First-principles data

At the DFT-r2SCAN level, hexagonal americium monoxide (AmO) (P63mc) shows a total magnetic moment of 6.9 μB per formula unit.